Computed values

* HB$_{4}$O$_{5}$F$_{3}$ (P1, no. 1): r²SCAN magnetic moment 0.00 μB/formula unit
* zinc gold gallium sulfide Zn$_{3}$AuGaS$_{5}$ (P1, no. 1): r2SCAN+rVV10 total spin moment 0.00 μB per formula unit
* Cu3VSe4 (P-43m): r2SCANh magnetic moment 0.00 μB per formula unit
* LaV$_{2}$OF$_{5}$ (Fdd2, no. 43): r²SCAN net moment 0.00 μB per formula unit
* Ba$_{3}$SrY$_{8}$Cu$_{4}$O$_{20}$ (Pm, no. 6): r2SCAN+U magnetic moment 0.00 μB/formula unit
* MnFe2Co3 (Cmmm): r²SCAN magnetic moment per formula unit 14.47 μB
* InMnVBr6 (P312): LDA (remark: another spin order may be lower) magnetic moment 7.00 μB/formula unit
* Sr5FeCr2O8 (Pmmm): r2SCAN+U magnetic moment per formula unit 0.00 μB
* LaRuSiH (P4/nmm, no. 129): r²SCAN magnetic moment 0.00 μB per formula unit
* titanium silicide Ti$_{2}$Si (Pnma, no. 62): r²SCAN (remark: the magnetic order is undecided) net moment 0.00 μB/formula unit
* barium lanthanum hydride BaLaH$_{5}$ (I4$_{1}$md, no. 109): r²SCAN total magnetic moment 0.00 μB/formula unit
* lanthanum yttrium hydride LaY$_{2}$H$_{6}$ (Immm, no. 71): r²SCAN net magnetic moment 0.00 μB/formula unit